{"compound": "Sc2Hf3BN4", "space_group": "C2/m, No. 12", "system": "(301)-oriented surface", "method": "the study of adsorption in HSE06+D4 (starting from r2SCAN's structures)", "hydrogen adsorption energy E_ads at the HSE06-D4 level [eV]": -0.771}
{"compound": "Mg2RuGe", "space_group": "Fm-3m, No. 225", "method": "r2SCAN+rVV10", "calculated band-gap energy [eV]": 0.00}
{"compound": "La4Pd3PtBi4", "space_group": "P-43m, No. 215", "method": "HSE06", "Hill-averaged Poisson ratio": 0.292, "polycrystalline longitudinal elastic wave velocity vl [km s⁻¹]": 3.655, "S-wave velocity of the polycrystalline material [km s⁻¹]": 1.980, "θD from elastic constants [K]": 218.1}
{"compound": "Ba2InUO6", "space_group": "I4/m, No. 87", "method": "HSE06", "calculated band-gap energy [eV]": 3.92}
{"compound": "YMg3Co8", "space_group": "R3m, No. 160", "method": "r2SCAN + SOC", "magnetocrystalline anisotropy energy per unit volume [MJ/m³]": 0.32, "magneto-crystalline anisotropy energy E_MCA [meV per magnetic atom]": 0.041, "anisotropy field Ba [T]": 0.93, "hardness parameter κ": 0.74, "theoretical maximum energy product [kJ/m³]": 144, "spin-only magnetisation [T]": 0.85}
{"compound": "CeYPaO6", "space_group": "Cmmm", "method": "r2SCAN", "heat of formation [eV per atom]": -3.92}
{"compound": "W3Co3N", "space_group": "Fd-3m", "method": "r2SCAN", "free-carrier plasma frequency [eV]": 1.77, "r.m.s. Fermi speed [×10⁵ m/s]": 1.57, "bulk resistivity × electron mean free path [×10⁻¹⁶ Ω m²]": 26.6, "spin polarization of the current [%]": -3}
{"compound": "CdZn2Se3", "space_group": "Cc, No. 9", "system": "conduction electrons", "method": "HSE06 + SOC", "Seebeck coefficient at 900 K and a carrier concentration of 1e+18 cm⁻³ [μV/K]": -378, "Seebeck coefficient at 900 K and a carrier concentration of 1e+19 cm⁻³ [μV/K]": -192, "Seebeck coefficient at 900 K and a carrier concentration of 1e+20 cm⁻³ [μV/K]": -65}